Computed values

Formula & Space group & System & Theory & Result \\
\hline
In2Al2AsBi3 & P3m1 & - & DFT-PBEsol & V/N 32 Å^3/atom \\
CsGa3Te8Cl12 & P1 & start: HSE06 & G0W0 from HSE06 & smallest direct quasiparticle gap from G0W0 on top of HSE06 2.37 eV; difference between the lowest direct and fundamental band gaps (E$_{dir}$ − E$_{g}$) from G₀W₀ on top of HSE06 0.00 eV \\
Ga$_{5}$Au$_{3}$Ca$_{2}$ & #72 & - & DFT-r2SCAN & interband contribution to ε$_{2}$ at 3 eV 9.0; interband contribution to ε$_{2}$ at 5 eV 5.6 \\
WFe3Al2 & Cmmm & - & DFT-r2SCAN & V/N 12 Å^3/atom \\
Cu$_{2}$Y$_{2}$Te & #187 & - & r2SCAN+SOC & density of electronic states g(E) within roughly 0.2 eV on either side of the Fermi level 0.603 states/eV per atom \\
Ta3Mo13 & Amm2 & - & DFT-r2SCAN & bulk modulus 261 GPa \\
KTl3(CO3)4 & R32 & - & DFT-r2SCAN & V$_{zz}$ at the K nucleus -2.34 ×10²¹ V/m²; quadrupole asymmetry parameter for potassium 0.00; K quadrupolar coupling constant C$_{Q}$ (absolute value) 3.41 MHz; highest pure quadrupole resonance frequency of potassium 1.71 MHz; V$_{zz}$ at the Tl nucleus 5.63 ×10²¹ V/m²; quadrupole asymmetry parameter for thallium 0.10 \\
GaLa$_{2}$N$_{3}$ & #15 & - & DFT-HSE06 & optical dielectric constant 7.04; index of refraction (n) 2.65; Δn 0.136; reflectance R (hν < E$_{g}$) 0.205; electronic polarizability α$_{e}$ 14.9 Å³ per formula unit \\
GaAg$_{3}$Sr$_{4}$ & #25 & - & DFT-PBEsol & V/N 30 Å^3/atom \\
Y2ZnS4 & Pnma & holes & HSE06 with spin–orbit coupling & Seebeck coefficient (1e+18 cm⁻³ doping, 300 K) 493 μV K⁻¹; Seebeck coefficient (1e+19 cm⁻³ doping, 300 K) 302 μV K⁻¹; Seebeck coefficient (1e+20 cm⁻³ doping, 300 K) 145 μV K⁻¹; Seebeck coefficient (1e+21 cm⁻³ doping, 300 K) 43 μV K⁻¹ \\
Ga$_{2}$Ca$_{3}$Si$_{3}$ & #63 & - & DFT-r2SCAN & density of states at the Fermi level 0.42 per eV per atom \\
ordered Rb$_{0.375}$K$_{0.625}$H & #166 & - & DFT-r2SCAN & average on-site force constant of Rb 28 N/m; average on-site force constant of K 25 N/m; average on-site force constant of H 21 N/m \\